Computed values

We ran BLYP on CuNb2Zr2 (space group I4/mmm) and found that its cell volume V (Z = 2) is 197.4 Å³ and its volume per atom is 19.74 Å³. When SrZn2As2 (space group P-3m1) is calculated with r2SCAN, the cell volume V (Z = 1) is 111.9 Å³. We ran r2SCAN+rVV10 on Br4CuRb (space group C2/c) and found that its cell volume V is 741.4 Å³ and its number of formula units Z is 4. When AlC2InMn4 (space group P-6m2) is calculated with PET-OMat-S (machine-learned potential), the cell volume V (8 atoms) is 94.69 Å³. When BaHgP2Sr (space group Cmc2_1) is calculated with r2SCAN, the cell volume V is 572.3 Å³, the number of atoms in the cell is 20 and the volume per atom is 28.61 Å³. We ran r2SCAN+rVV10 on Cd2S3SeZn2 (space group P1) and found that its cell volume V (8 atoms) is 176.0 Å³ and its volume per atom is 22.00 Å³. We ran PET-OMAD-S (machine-learned potential) on MgNZr3 (space group Pm-3m) and found that its cell volume V is 89.52 Å³ and its number of formula units Z is 1. When As2Ni3O8 (space group P-1) is calculated with r2SCAN, the cell volume V is 152.2 Å³ and the number of formula units Z is 1. We ran PET-OMat-S+D3(BJ) (machine-learned potential) on As2STe2 (space group C2/m) and found that its cell volume V is 500.9 Å³ and its number of formula units Z is 4. We ran r2SCAN on IrNiO4 (space group Cmmm) and found that its cell volume V (Z = 2) is 121.8 Å³ and its volume per atom is 10.15 Å³. When WZr4TiN6 (space group P4mm) is calculated with PBEsol, the cell volume V (Z = 1) is 133.2 Å³. We ran SevenNet-0 (machine-learned potential) on Rb2UF6 (rubidium hexafluorouranate(IV)) (space group P-62m) and found that its cell volume V is 157.8 Å³ and its number of atoms in the cell is 9. When IrRhSi2Sr (space group I-4m2) is calculated with r2SCAN, the cell volume V is 179.0 Å³ and the number of atoms in the cell is 10. We ran PBE+D3 on Sb2Te3 (antimony telluride) (space group R-3m) and found that its cell volume V (hexagonal axes, 15 atoms) is 489.8 Å³ and its volume per atom is 32.65 Å³. When CaF6LiLu (space group P3) is calculated with r2SCAN, the cell volume V is 100.4 Å³ and the number of atoms in the cell is 9. We ran PET-OMat-S (machine-learned potential) on B4Nb3 (space group Immm) and found that its cell volume V (14 atoms) is 148.6 Å³ and its volume per atom is 10.61 Å³.